Simulation summary

When monoclinic UMn2K2S6 (No. 12) is calculated with DFT-r2SCAN, the field gradient Vzz (K) is -2.76 ×10²¹ V/m², the field gradient's asymmetry (K) is 0.22, the quadrupole coupling size (K) is 4.03 MHz, the highest NQR line (K) is 2.03 MHz, the field gradient Vzz (Mn) is 1.44 ×10²¹ V/m² and the field gradient's asymmetry (Mn) is 0.45.
We ran DFT-r2SCAN on tetragonal Ir2SmSi2 (No. 129) and found that its electrons per atom (filled shells, Sm 5d) is 2.2, its band centre from the Fermi level (filled shells, Sm 5d) is -2.95 eV, its electrons per atom (filled shells, Ir 5d) is 8.1, its band centre from the Fermi level (filled shells, Ir 5d) is -3.43 eV, its electrons per atom (filled shells, Si 3p) is 2.7 and its band centre from the Fermi level (filled shells, Si 3p) is -4.21 eV.
We ran r²SCAN+rVV10 on the monoclinic WAcLa2O6Cl3(100) surface (No. 11) and found that its surface energy is 0.67 J/m².
We ran DFT-r2SCAN on cubic SnTlSrNa (No. 216) and found that its electron effective mass is 0.14 electron masses.
We ran r²SCAN + SOC on β-SnSe (remark: The undoped crystal's own electrons and holes change the coefficient by 10 μV/K or more up to 10¹⁸ per cm³ at 600 K and up to 10¹⁹ at 900 K, and the second set's often at heavier doping and lower temperature too. Those values hang on the gap, and on giving electrons and holes the same relaxation time. r2SCAN usually makes a gap too narrow. HSE06 gives these bands a gap of 0.45 eV) and found that its undoped Seebeck coefficient with scattering by density of states (300 K) is 324 μV/K, its undoped Seebeck coefficient with scattering by density of states (600 K) is 85 μV/K and its undoped Seebeck coefficient with scattering by density of states (900 K) is -12 μV/K.
When a sulfur antisite on the silicon site in monoclinic Ge2SiS4 (No. 14) is calculated with r²SCAN+rVV10 with HSE06 band edges, the unpaired electrons (charge +2) is 0.00, the unpaired electrons (charge 0) is 0.00, the unpaired electrons (charge -1) is 1 and the unpaired electrons (charge -2) is 0.00.
When rhombohedral InPd3Sr2 (No. 166) is calculated with r²SCAN+rVV10, the shear modulus is 30 GPa and the Young's modulus is 81 GPa.
We ran DFT-r2SCAN on monoclinic GaNiLa (No. 14) and found that its states at the Fermi level is 0.46 per eV per atom.
When orthorhombic GaCuSeTe (No. 24) is calculated with DFT-r2SCAN, the volume is 24.5 Å³ per atom.
We ran DFT-r2SCAN on orthorhombic Ga4Ba3 (No. 71) and found that its shear modulus is 14.2 GPa, its Young's modulus is 36.3 GPa, its Poisson ratio is 0.28, its density is 5.01 g/cm³ and its hydrostatic bulk modulus is 27.0 GPa.
When tetragonal PdCs2Cl4 (No. 123) is calculated with r²SCAN+rVV10, the elastic constant (C11) is 21.1 GPa, the elastic constant (C12) is 4.3 GPa, the elastic constant (C13) is 11.7 GPa, the elastic constant (C33) is 22.9 GPa, the elastic constant (C44) is 10.2 GPa and the elastic constant (C66) is 6.6 GPa.
We ran DSH on monoclinic B6P5As (No. 8) and found that its calculated widest gap near the Fermi level is 1.905 eV and its calculated gap between filled and empty levels is 1.905 eV.
We ran r²SCAN+rVV10 on monoclinic Tm5CsTe8 (No. 12) and found that its electron density of states mass is 0.64 m_e, its effective density of conduction states at 300 K is 1.3e+19 per cm³, its distance to the next conduction band is 0.37 eV, its hole mass is 0.51 m_e, its hole density of states mass is 0.75 m_e and its effective density of valence states at 300 K is 1.6e+19 per cm³.
We ran r²SCAN+rVV10 on monolayer ZrSe3 on Ta2Se and found that its unrelaxed work of separation is 0.424 J/m², its spacing is 3.269 Å, its work function of the contact is 3.753 eV and its change of vacuum level on adding the sheet is 1.406 eV.
We ran DFT-r2SCAN on tetragonal Sn2CuNiLa (No. 129) and found that its mean Bader charge (La) is 1.52 e, its mean Bader charge (Ni) is -0.53 e, its mean Bader charge (Cu) is -0.49 e and its mean Bader charge (Sn) is -0.25 e.
We ran r²SCAN shifted to the HSE06 gap on ZnCN2 (I-42d) and found that its onset of direct absorption at 1 per μm is 5.67 eV, its calculated onset above band gap is 0.77 eV, its onset of direct absorption at 10 per μm is 6.28 eV, its direct absorption at 589 nm is 0.00 per μm and its efficiency of an ideal solar cell 0.5 μm thick by direct absorption is 0.0 %.
We ran DFT-PBEsol on a silicon dopant on a tellurium site in tetragonal Bi2O2Te (No. 139) (1 in 5) and found that its density of states within about 0.4 eV of the Fermi level is 0.075 states/eV per atom.
We ran DFT-HSE06 on hexagonal ScCaLiF6 (No. 174) and found that its volume is 10.8 Å³ per atom.
When Cl on S's site in SrS3 (P-421m) (site 4e at 0.18 0.68 0.47) is calculated with r²SCAN with HSE06 band edges, the unpaired electrons (charge +1) is 0.00, the unpaired electrons (charge 0) is 1 and the unpaired electrons (charge -1) is 0.00.
When monoclinic Rh2ZrY4N (No. 15) (spin-orbit: if heavy) is calculated with DFT-r2SCAN, the resistivity at 300 K of a square wire 8 nm wide in r2SCAN, with any correction for spin-orbit coupling is 132.2 μΩ cm.
When tetragonal Mn3Si (No. 139) is calculated with DFT-r2SCAN, the field gradient Vzz (Si) is -0.71 ×10²¹ V/m² and the field gradient's asymmetry (Si) is 0.00.
When tetragonal In2SbAs (No. 115) (at 300 K) is calculated with r²SCAN+rVV10, the frequency below which heat is carried (50%) is 31 cm-1 and the frequency below which heat is carried (90%) is 73 cm-1.
When tetragonal RuMnCaP2 (No. 119) is calculated with DFT-r2SCAN, the formation energy is -0.91 eV per atom.
We ran BEEF-vdW on a nitrogen dopant on an oxygen site in tetragonal La2O (No. 123) (1 in 8) and found that its density of states within about 0.4 eV of the Fermi level is 0.955 states/eV per atom.
We ran DFT-r2SCAN on the cubic Al5Cu24(211) surface (No. 217) and found that its surface energy is 1.67 J/m².
When monoclinic PaCr2Li3Te6 (No. 12) is calculated with DFT-HSE06, the calculated gap of one spin is 2.01 eV.
When hexagonal IrMn4Te5 (No. 194) (double counting: fixed, bands: r2scan, kelvin: 600) is calculated with r²SCAN+DMFT at 600 K with a fixed double counting, the magnetic ions' share of the states at the poorer edge of the gap by DMFT, taken as 0 if there is no gap or a wide band sets it is 0.00 % and the mean lasting moment of the Mn atoms by DMFT is 4.13 μB.
When tetragonal ScInN2 (No. 122) is calculated with DFT-PBEsol, the electron effective mass is 0.45 electron masses.
When triclinic Rb2UO2Cl4·2H2O (No. 2) is calculated with DFT-r2SCAN, the energy above hull is 0.0 meV/atom, the cohesive energy is 4.12 eV/atom, the density is 3.44 g/cm³ and the formation energy with spin-orbit coupling is -1.935 eV/atom.
When LiBH3 (C2/m) is calculated with DFT-r2SCAN, the electron effective mass is 0.62 electron masses.
When the monolayer MoSSe (Se side down)/rhodium(111) interface is calculated with r²SCAN+rVV10, the unrelaxed work of separation is 1.39 J/m², the spacing is 2.37 Å, the work function of the contact is 5.23 eV and the change of vacuum level on adding the sheet is 0.117 eV.
We ran r²SCAN+rVV10 on Fm-3m ThP(100) on Cmcm La3TaO7(001) (remark: this method failed a lab check: work of separation) and found that its work of separation is 1.04 J/m².